DFT results

PET-OMat-S (machine-learned potential) run on TmHg (Pm3̄m) finished: unit cell volume = 49.58 Å³, number of atoms in the cell = 2, volume per atom = 24.79 Å³
SevenNet-l3i5 (machine-learned potential) run on Be₂HF₃ (C2) finished: cell volume = 151.5 Å³, number of formula units Z = 2
LDA run on HfAuCuZn (F4̄3m) finished: unit cell volume = 241.5 Å³, number of formula units Z = 4, volume per atom = 15.09 Å³
r2SCAN run on Ca2Y (P-3m1) finished: cell volume V (3 atoms) = 118.0 Å³, volume per atom = 39.34 Å³
r2SCAN run on ordered Cs₀.₅Rb₀.₅BrF (I4mm) finished: unit cell volume = 347.5 Å³, number of atoms in the cell = 12
r²SCAN+rVV10 run on Rb₂LiAsS₄ (I4̄2m) finished: unit-cell volume (Z = 2) = 406.7 Å³
r2SCAN run on AgCu₄In (F4̄3m) finished: cell volume (Z = 4) = 338.2 Å³, volume per atom = 14.09 Å³
r2SCAN run on La₂Cu₇Al₁₂ (P3̄) finished: volume of the unit cell (Z = 1) = 348.8 Å³
PBE run on Mg₂Hg₄S₅Se (P3m1) finished: unit cell volume (12 atoms) = 315.5 Å³
r²SCAN+U run on cobalt(II) niobate (P4₂/mnm) finished: unit cell volume = 206.5 Å³, number of formula units Z = 2, volume per atom = 11.47 Å³
r2SCAN run on InGaO₃ (C2/c) finished: conventional cell volume = 492.4 Å³, number of formula units Z = 8
r2SCAN run on HfWO₅ (I4mm) finished: volume of the conventional unit cell (14 atoms) = 268.7 Å³, volume per atom = 19.19 Å³
PBE+U run on Ba2ErNi4O8 (Cmmm) finished: volume of the unit cell (Z = 2) = 414.0 Å³
r2SCAN run on Sc₆P₃SeS₂ (C2/m) finished: unit-cell volume = 450.0 Å³, number of atoms in the cell = 24, volume per atom = 18.75 Å³
r2SCAN run on Zr₅Ir₂Bi₂ (Cmce) finished: cell volume = 829.4 Å³, number of atoms in the cell = 36
LDA run on ordered Ga₀.₅Al₀.₅As₀.₅Sb₀.₅ (R3m) finished: conventional cell volume (hexagonal axes) = 300.9 Å³, number of atoms in the cell = 12, volume per atom = 25.07 Å³
PBEsol run on CdAl₂SO₃ (R3̄m) finished: volume of the conventional unit cell (hexagonal axes, Z = 6) = 518.1 Å³
PET-OMat-S (machine-learned potential) run on PbSnS2 (C2/m) finished: unit-cell volume (Z = 4) = 416.4 Å³
LDA run on MnP-type cobalt monophosphide finished: cell volume (8 atoms) = 86.97 Å³
PBEsol run on Fe₂Rh₅Pt (I4/mmm) finished: unit cell volume = 215.3 Å³, number of formula units Z = 2
r²SCAN+rVV10 run on PbSn2Ge (I-42d) finished: unit cell volume = 524.6 Å³, number of atoms in the cell = 16
MACE-MPA-0 (machine-learned potential) run on Au₂ZnIn₃ (Pn3̄m) finished: cell volume V (Z = 2) = 282.8 Å³
r2SCAN run on BaAu₂S₂ (I4₁/amd) finished: volume of the unit cell = 541.8 Å³, number of formula units Z = 4
r2SCAN run on SnNbSe₂ (P6₃/mmc) finished: unit-cell volume = 189.6 Å³, number of atoms in the cell = 8
r2SCAN run on ZrRh₃Ge₂ (P6₃/mmc) finished: cell volume (Z = 2) = 183.5 Å³, volume per atom = 15.29 Å³
r2SCAN run on alpha-nickel sulphide (P6₃/mmc) finished: cell volume = 52.58 Å³, number of atoms in the cell = 4
PBE run on lithium monoarsenide (P4/mmm) finished: volume of the conventional unit cell = 32.62 Å³, number of atoms in the cell = 2
LDA run on Al₂SeS (P6̄m2) finished: unit cell volume = 178.3 Å³, number of formula units Z = 2
r2SCAN run on W₂Co₃Cu₃ (R32) finished: unit cell volume (hexagonal axes) = 289.8 Å³, number of atoms in the cell = 24, volume per atom = 12.08 Å³
r2SCAN run on ordered MoP₁.₅As₀.₅ (Cm) finished: unit cell volume (12 atoms) = 183.6 Å³, volume per atom = 15.30 Å³
r²SCAN+U run on CuMnTeO₆ (Pc) finished: cell volume V = 186.3 Å³, number of atoms in the cell = 18, volume per atom = 10.35 Å³
r²SCAN+D3(BJ)+SOC run on CaPtSi (P213) finished: cell volume V = 250.4 Å³, number of atoms in the cell = 12